1. Mg2PN3 (Cmc21), +2% biaxial strain in the (100) plane, other dimensions held: HSE06 hybrid DFT theoretical smallest direct gap 5.655 eV
2. monoclinic CsHS$_{2}$O$_{6}$F$_{2}$ (C2/c), electrons: HSE06 with spin–orbit coupling S at carrier concentration 1e+18 cm⁻³ and T = 900 K -560 μV K⁻¹, S at carrier concentration 1e+19 cm⁻³ and T = 900 K -362 μV K⁻¹, S at carrier concentration 1e+20 cm⁻³ and T = 900 K -177 μV K⁻¹
3. Ag2Ga2Te3Se (C2): r2SCAN+rVV10 density 5.92 g cm⁻³, signed distance to the hull of all other phases (positive above) 9 meV/atom, cohesive energy per atom 3.17 eV atom⁻¹
4. L12-ordered Mn$_{3}$Ir, dilute Si solute: r2SCAN meta-GGA (remark: it replaces Mn) E$_{sol}$ at the solubility limit 0.51 eV, volume change -2.8 Å³ per solute atom
5. triclinic Gd$_{3}$BiO$_{7}$ (P$\bar{1}$), for T = 300 K: r2SCAN meta-GGA cutoff frequency for 50% of the phonon heat transport 43 cm^-1, cutoff frequency for 90% of the phonon heat transport 143 cm^-1
6. TiVGeN (P-3m1): r2SCAN meta-GGA ħω_p 4.03 eV, rms electron group velocity at E$_{F}$ 3.63 ×10⁵ m/s, resistivity–mean free path product (ρλ) 12.6 ×10⁻¹⁶ Ω m², ħω_p,min 2.98 eV, highest plasma frequency ω$_{p}$ in any direction 4.46 eV, resistivity–mean free path product along the best axis 10.3 ×10⁻¹⁶ Ω m²
7. orthorhombic Cs$_{2}$BeCrSe$_{4}$ (Fddd): HSE06 hybrid DFT theoretical band gap 1.49 eV
8. Ba3GeO5 (P-43m): SevenNet-l3i5 (machine-learned potential) (remark: without LO-TO splitting) ω$_{max}$(Γ) 683 cm^-1